Within r2SCAN + SOC, monoclinic Ni5Rh2 in C2/c is found to have a magnetization due to electron spin of 0.87 T.